Simulation summary

Au2InGa2 (P63/mmc), (10-11) surface, ending in InGa over Au by r2SCAN → work function 4.15 eV
Fe₇Ge(101) surface (#139) by r2SCAN → work function 4.34 eV
Y₂Rh₂IrAuHg₂(101) surface (#47) by r²SCAN+rVV10 → work function 3.94 eV
CrPdP (P-62m), (11-21) surface, ending in P over Pd by r2SCAN → work function 4.76 eV
OsAl (Pm-3m), (210) surface by r2SCAN → work function 4.55 eV
TaRh₃, slab cut parallel to the (111) plane, about 11 Å thick, with Pd for the outermost Rh by r2SCAN → work function 5.08 eV
Zr₂Fe₃Si(0001) surface (#194), terminated by Zr over 3 Fe by r2SCAN → work function 2.62 eV
ordered Sc₃.₅Ga₁.₅N(110) surface (#65), terminated by Sc over ScN, Sc and ScN by r2SCAN → work function 3.13 eV
Sc3Se2S2 (C2/m), (001) surface by r²SCAN+rVV10 → work function 4.05 eV
Y₃NiZn₃Ge₂(11-20) surface (#189), terminated by 2 Zn over NiGe₂ by r2SCAN → work function 4.65 eV
NbW₂(0001) surface (#164), 11.0 Å film by LDA → work function 3.75 eV
Fe₃NiAl₄(104) surface (#123), terminated by Fe₃NiAl₄ over Fe₃NiAl₄ by r2SCAN → work function 4.71 eV